DFT results

Ti3Ni4Bi2Sb2 in I-42m was studied in DFT-r2SCAN, where its electron effective mass equals 1.20 m_e. Within r2SCAN+U, NbV2O6 in Pc is found to have a volume of 10.7 Å³/atom.